Simulation summary

Q: What does r2SCAN+rVV10 give for KBaPdTaO6 (space group R3m)?
A: The magnetic moment per formula unit is 0.00 μB.

Q: What does DFT-r2SCAN give for lanthanum oxide (space group R-3c)?
A: The magnetic moment per formula unit is 0.00 μB.

Q: What does DFT-r2SCAN give for Pd4AgGa (space group C2/m)?
A: The magnetic moment per formula unit is 0.00 μB.

Q: What does DFT-r2SCAN give for Pt4SbTe3Cl (space group R-3m)?
A: The magnetic moment per formula unit is 0.00 μB.